Simulation summary

According to r2SCAN+rVV10, F3 K1 (I4/mcm) has a unit-cell volume of 242.4 Å³ and a number of formula units Z of 4.